{"compound": "TlSmMo2O8", "space_group": "P4/nnc", "method": "DFT (r2SCAN)", "average Bader charge of Tl [e]": 0.83, "average Bader charge of Sm [e]": 2.34, "average Bader charge of Mo [e]": 2.73, "average Bader charge of O [e]": -1.08}
{"compound": "wolframite-type indium orthotantalate", "method": "RPBE", "incompressibility [GPa]": 156, "measured": "bulk modulus = 179 GPa (wolframite)"}